DFT results

At the r2SCAN meta-GGA level, MgNbPt6 [P4/mmm, no. 123] shows an average Bader volume of Mg of 5.1 Å³, an average Bader volume of Nb of 11.3 Å³ and an average Bader volume of Pt of 17.8 Å³.

According to r2SCAN meta-GGA, TiCuGeSi [P4/nmm, no. 129] has an average Bader volume of Ti of 10.1 Å³, an average Bader volume of Cu of 12.3 Å³, an average Bader volume of Ge of 17.6 Å³ and an average Bader volume of Si of 16.7 Å³.

According to r2SCAN meta-GGA, Ta12V [R-3m] has an average Bader volume of Ta of 18.6 Å³ and an average Bader volume of V of 12.9 Å³.

According to r2SCAN+rVV10, C8H11ClCoN3O5P [C2/m] has an average Bader volume of Cl of 27.8 Å³.

According to r2SCAN meta-GGA, NbPtAu [Cmcm, no. 63] has an average Bader volume of Nb of 13.1 Å³, an average Bader volume of Pt of 18.3 Å³ and an average Bader volume of Au of 18.1 Å³.

According to r2SCAN meta-GGA, CrCoH [Pmma, no. 51] has an average Bader volume of Cr of 9.6 Å³, an average Bader volume of Co of 11.8 Å³ and an average Bader volume of H of 3.5 Å³.

At the r2SCAN meta-GGA level, BiGa2AlO6 [C2/c, no. 15] shows an average Bader volume of Bi of 17.9 Å³, an average Bader volume of Ga of 9.5 Å³, an average Bader volume of Al of 3.5 Å³ and an average Bader volume of O of 15.8 Å³.

At the r2SCAN+U+rVV10 level, MnIF [P21/c] shows an average Bader volume of Mn of 12.1 Å³, an average Bader volume of I of 44.7 Å³ and an average Bader volume of F of 14.7 Å³.

At the r2SCAN+rVV10 level, Cs2CoVSe4 [Fddd, no. 70] shows an average Bader volume of Cs of 38.3 Å³, an average Bader volume of Co of 14.0 Å³, an average Bader volume of V of 10.9 Å³ and an average Bader volume of Se of 37.7 Å³.

According to r2SCAN+rVV10, ScHCl2 [P63/mmc, no. 194] has an average Bader volume of Sc of 9.3 Å³, an average Bader volume of H of 6.0 Å³ and an average Bader volume of Cl of 25.8 Å³.

At the r2SCAN+rVV10 level, PrAuSb2 [P4/nmm] shows an average Bader volume of Pr of 21.1 Å³, an average Bader volume of Au of 22.2 Å³ and an average Bader volume of Sb of 29.2 Å³.

According to r2SCAN meta-GGA, Li2TaO3 [Immm, no. 71] has an average Bader volume of Li of 2.8 Å³, an average Bader volume of Ta of 10.1 Å³ and an average Bader volume of O of 13.0 Å³.

According to r2SCAN+rVV10, KSr2SbBr8 [P2/m, no. 10] has an average Bader volume of K of 21.4 Å³, an average Bader volume of Sr of 20.0 Å³, an average Bader volume of Sb of 20.5 Å³ and an average Bader volume of Br of 42.8 Å³.

At the r2SCAN+rVV10 level, Ca2SnS4 [Cmmm, no. 65] shows an average Bader volume of Ca of 13.2 Å³, an average Bader volume of Sn of 15.0 Å³ and an average Bader volume of S of 32.6 Å³.

At the r2SCAN meta-GGA level, Sr2Zn4InGa3 [P-4m2] shows an average Bader volume of Sr of 19.4 Å³, an average Bader volume of Zn of 19.6 Å³, an average Bader volume of In of 24.9 Å³ and an average Bader volume of Ga of 22.6 Å³.

At the r2SCAN meta-GGA level, Y3Ni2Si4 [C2/m] shows an average Bader volume of Y of 15.1 Å³, an average Bader volume of Ni of 15.4 Å³ and an average Bader volume of Si of 20.9 Å³.

At the r2SCAN+rVV10 level, AgNb4P2S20 [C2/c, no. 15] shows an average Bader volume of Ag of 25.4 Å³, an average Bader volume of Nb of 12.0 Å³, an average Bader volume of P of 9.5 Å³ and an average Bader volume of S of 25.5 Å³.

According to r2SCAN+rVV10, cubic K2IrBr6 has an average Bader volume of K of 22.1 Å³, an average Bader volume of Ir of 15.7 Å³ and an average Bader volume of Br of 33.8 Å³.

At the r2SCAN+rVV10 level, Rb2KUSe4 [P2/m, no. 10] shows an average Bader volume of Rb of 30.0 Å³, an average Bader volume of K of 20.6 Å³, an average Bader volume of U of 20.5 Å³ and an average Bader volume of Se of 40.8 Å³.

At the r2SCAN meta-GGA level, Ba2Sr6PdAu [Fm-3m, no. 225] shows an average Bader volume of Ba of 57.5 Å³, an average Bader volume of Sr of 38.4 Å³, an average Bader volume of Pd of 61.3 Å³ and an average Bader volume of Au of 61.7 Å³.

At the r2SCAN meta-GGA level, MoNi9In2 [P4/mmm] shows an average Bader volume of Mo of 12.8 Å³, an average Bader volume of Ni of 11.7 Å³ and an average Bader volume of In of 14.1 Å³.

According to r2SCAN meta-GGA, LiNdP4O12 [C2/c, no. 15] has an average Bader volume of Li of 3.1 Å³, an average Bader volume of Nd of 16.2 Å³, an average Bader volume of P of 2.8 Å³ and an average Bader volume of O of 16.3 Å³.

According to r2SCAN meta-GGA, Nb2Mo4Al3C3 [C2/c] has an average Bader volume of Nb of 14.4 Å³, an average Bader volume of Mo of 16.2 Å³, an average Bader volume of Al of 13.7 Å³ and an average Bader volume of C of 9.6 Å³.

At the r2SCAN meta-GGA level, La3CoIn3Si2 [P-62m, no. 189] shows an average Bader volume of La of 23.2 Å³, an average Bader volume of Co of 18.4 Å³, an average Bader volume of In of 24.3 Å³ and an average Bader volume of Si of 27.4 Å³.

According to r2SCAN+rVV10, AlSeCl7 [P1, no. 1] has an average Bader volume of Al of 4.5 Å³, an average Bader volume of Se of 15.0 Å³ and an average Bader volume of Cl of 31.2 Å³.

According to r2SCAN meta-GGA, Sc3TeS [P21/m, no. 11] has an average Bader volume of Sc of 14.6 Å³, an average Bader volume of Te of 36.6 Å³ and an average Bader volume of S of 25.6 Å³.

According to r2SCAN meta-GGA, V2Fe3Rh3 [Pmmm, no. 47] has an average Bader volume of V of 9.8 Å³, an average Bader volume of Fe of 11.7 Å³ and an average Bader volume of Rh of 16.7 Å³.

According to r2SCAN meta-GGA, VNiIrGa [I-4m2, no. 119] has an average Bader volume of V of 9.3 Å³, an average Bader volume of Ni of 11.7 Å³, an average Bader volume of Ir of 19.3 Å³ and an average Bader volume of Ga of 11.4 Å³.

According to r2SCAN+rVV10, K2Sr2USe6 [C2/m, no. 12] has an average Bader volume of K of 22.5 Å³, an average Bader volume of Sr of 19.6 Å³, an average Bader volume of U of 18.8 Å³ and an average Bader volume of Se of 41.8 Å³.

According to r2SCAN meta-GGA, KCuThS3 [Cmcm, no. 63] has an average Bader volume of K of 21.6 Å³, an average Bader volume of Cu of 13.9 Å³, an average Bader volume of Th of 20.5 Å³ and an average Bader volume of S of 31.5 Å³.

At the r2SCAN+rVV10 level, BaSn5Te6 [C2/m] shows an average Bader volume of Ba of 28.0 Å³, an average Bader volume of Sn of 26.7 Å³ and an average Bader volume of Te of 40.7 Å³.

At the r2SCAN meta-GGA level, Li2MgPd3O8 [R-3m] shows an average Bader volume of Li of 3.3 Å³, an average Bader volume of Mg of 4.5 Å³, an average Bader volume of Pd of 11.0 Å³ and an average Bader volume of O of 13.5 Å³.